Calculated properties

amorphous Si-Sc-Y-O (cation ratio Si:Sc:Y = 65:28:7) by a learned potential -> density ρ 2.790 g cm⁻³, atomic number density 71.653 atoms/nm³, average coordination number of the cations 4.611
amorphous Si33Zr2.5O51.6N12.9 by r2SCAN+rVV10 (remark: a learned potential made the glass; the cells have voids) -> density ρ 2.60 g cm⁻³
SiTe2Se2 (space group Pca2_1, orthorhombic) by r2SCAN+rVV10 -> density ρ 4.88 g cm⁻³, decomposition energy (negative if stable) 35 meV atom⁻¹, E_coh 3.31 eV atom⁻¹
Ba6ZrS8 (space group Fm-3m, cubic) by DFT (r2SCAN) -> density ρ 3.91 g cm⁻³, decomposition energy (negative if stable) 33 meV atom⁻¹, E_coh 5.07 eV atom⁻¹
Zr3TaMoTc3C4 (space group P4mm, tetragonal) by DFT (r2SCAN) -> density ρ 9.28 g cm⁻³, E_coh 7.27 eV atom⁻¹, density of states at the Fermi energy 0.298 per eV per atom
kesterite Ag2ZnSnTe4 by r2SCAN+rVV10 -> density ρ 5.98 g cm⁻³, decomposition energy (negative if stable) 18 meV atom⁻¹, E_coh 2.92 eV atom⁻¹
CdCN2 (space group P63/mmc) by r2SCAN+D4 -> density ρ 4.85 g cm⁻³, decomposition energy (negative if stable) 6 meV atom⁻¹
Ba2Sb2O5 (space group Pnma) by DFT (r2SCAN) -> density ρ 5.28 g cm⁻³, decomposition energy (negative if stable) -38 meV atom⁻¹, E_coh 4.87 eV atom⁻¹